Simulation summary

Task: estimate the HSE06 + spin-orbit coupling result for p-type transport in Cu2O2SeTeY2 (P4mm, no. 99).
Answer: absolute Seebeck coefficient S(T = 300 K) at doping level N = 1e+18 cm⁻³ 458 μV K⁻¹, absolute Seebeck coefficient S(T = 300 K) at doping level N = 1e+19 cm⁻³ 271 μV K⁻¹, absolute Seebeck coefficient S(T = 300 K) at doping level N = 1e+20 cm⁻³ 153 μV K⁻¹ and absolute Seebeck coefficient S(T = 300 K) at doping level N = 1e+21 cm⁻³ 96 μV K⁻¹

Q: What does r2SCAN meta-GGA give for Al3PdSi2Y3 (P-62m, no. 189)?
A: The bulk elastic modulus is 99 GPa.

Task: estimate the r2SCAN+U+rVV10 result for Cl6Na2PbV (R3, no. 146).
Answer: ⟨V_Bader⟩(Na) 9.1 Å³, ⟨V_Bader⟩(Pb) 24.2 Å³, ⟨V_Bader⟩(V) 11.7 Å³ and ⟨V_Bader⟩(Cl) 32.1 Å³

Task: estimate the r2SCAN meta-GGA result for Sc4InSbN2 (P-6m2).
Answer: optical dielectric constant (real part, 633 nm) -6.5 and Im(ε) at 633 nm 11